Simulation summary

We ran PBEsol+DMFT on ZnCo₃Mn₅Nb₃ [P3m1, #156] (-0.75% uniaxial strain along [0001]) and found that its Sommerfeld coefficient γ is 45.22 mJ/(mol K²). When NiHf₄Ge [I422, #97] is calculated with PBEsol+DMFT, the Sommerfeld coefficient γ is 18.630 mJ/(mol K²). We ran PBEsol+DMFT on Pt₂Nb [I4/mmm, #139] and found that its Sommerfeld coefficient γ is 3.828 mJ/(mol K²). We ran PBEsol+DMFT on NbTi₂Te₄ [C2/m, #12] (+2.25% biaxial strain in the (001) plane, other dimensions held) and found that its Sommerfeld coefficient γ is 38.542 mJ/(mol K²). We ran PBEsol+DMFT on a (110) slab of InCo₂Ta [Fm3̄m, #225] (8.6 Å film) and found that its Sommerfeld coefficient γ is 18.064 mJ/(mol K²). When InVHf₂ [P4/mmm, #123] is calculated with PBEsol+DMFT, the Sommerfeld coefficient γ is 17.096 mJ/(mol K²). We ran PBEsol+DMFT on CoIrGe₂Si₂ [R3̄m, #166] and found that its Sommerfeld coefficient γ is 5.202 mJ/(mol K²). When Ni₄RhCoLu₆ [I4/mmm, #139] is calculated with PBEsol+DMFT, the Sommerfeld coefficient γ is 24.77 mJ/(mol K²).